First-principles data

Calculations on C12H10Cl2N2S2 in Cc, #9 with r2SCAN + SOC yield a valence spin splitting of 0.00 meV and a conduction spin splitting of 1 meV.
With r2SCAN with HSE06 band edges, we obtain for a F-site vacancy (VF) in Ba3Al2F12 in Pnnm, #58 (4g site at (0.04, 0.86, 0), under growth conditions most favorable to the defect) a formation energy with Fermi level at valence band top (charge +1) of -5.80 eV, a formation energy with Fermi level at valence band top (charge 0) of 1.33 eV and a formation energy with Fermi level at valence band top (charge -1) of 9.81 eV.
Calculations on GdRhCl6 in C2, #5 with HSE06 yield a computed least direct gap of 3.43 eV.
With r2SCAN, we obtain for the (11-1) Hf3SnO8 surface in P1, #1 a surface energy of 1.38 J/m2.
Calculations on CaAlPO in Pmc21, #26 with r2SCAN yield a strongest Raman line of 384 cm-1, a strongest Raman line percent of area of 27, a strongest Raman line efficiency of 170 ×10⁻⁹ per cm per sr, a total Raman efficiency of 620 ×10⁻⁹ per cm per sr and a mean electronic permittivity of 4.98.
Calculations on Rh2In9 in P21/c, #14 with r2SCAN yield an electrons per atom (filled shells, Rh 4d) of 8.5, a band centre from the Fermi level (filled shells, Rh 4d) of -2.70 eV, an electrons per atom (filled shells, In 5s) of 1.1, a band centre from the Fermi level (filled shells, In 5s) of -5.48 eV, an electrons per atom (filled shells, In 5p) of 1.9 and a band centre from the Fermi level (filled shells, In 5p) of -3.72 eV.
Calculations on holes in bismuth disulfide in C2/m, #12 with r2SCAN + SOC (remark: The undoped crystal's own electrons and holes change the coefficient by 10 μV/K or more up to 10¹⁸ per cm³ at 900 K, and the second set's often at heavier doping and lower temperature too. Those values hang on the gap, and on giving electrons and holes the same relaxation time. r2SCAN usually makes a gap too narrow. HSE06 gives these bands a gap of 1.47 eV) yield a Seebeck coefficient at 600 K (doping 1e+18 per cm³) of 760 μV/K, a Seebeck coefficient at 600 K (doping 1e+19 per cm³) of 562 μV/K, a Seebeck coefficient at 600 K (doping 1e+20 per cm³) of 364 μV/K and a Seebeck coefficient at 600 K (doping 1e+21 per cm³) of 173 μV/K.
Calculations on the (201) surface of Nd2Ni2In in P4/mbm (ending in Ni over Nd) with r2SCAN yield a tensile surface stress averaged over directions of 1.0 N/m.
With r2SCAN, we obtain for Mg2CoN2 in C2/m, #12 an energy above hull of 59 meV/atom, a cohesive energy of 4.10 eV/atom and a density of 3.83 g/cm³.
Calculations on ZrNb2Ga in Cmcm, #63 with r2SCAN yield a mean Bader basin volume (Zr) of 16.6 Å³, a mean Bader basin volume (Nb) of 17.9 Å³ and a mean Bader basin volume (Ga) of 22.3 Å³.
With r2SCAN, we obtain for Rb2GeCl2F4 in C2/m, #12 a computed band gap of 5.22 eV.
Calculations on Ir3Ni4 in Imm2, #44 with SevenNet-0 (machine-learned potential) yield a formation energy of 0.08 eV/atom.
Calculations on the (111) BaRu2Si2 surface in Fddd, #70 with r2SCAN yield a surface energy of 1.19 J/m2.
Calculations on TiNi2Cd3 in Fd-3m with r2SCAN yield a density of 8.68 g/cm³, an energy above competing phases of 15 meV/atom, a cohesive energy of 3.07 eV/atom and a states at Fermi level of 0.39 per eV per atom.
Calculations on ZnIn6Sn2 in C2/m, #12 with r2SCAN yield an interband ε2 (3 eV) of 5.4 and an interband ε2 (5 eV) of 1.1.
When undoped ZnMoO4 (wolframite, P2/c) is measured, the band gap is 3.22 eV. Calculations on a Rh atom occupying a Zn lattice site (RhZn) in β-zinc molybdate (1 out of 4) with HLE16 yield a computed widest gap near the Fermi level of 0.544 eV and a computed gap between filled and empty levels of 0.000 eV.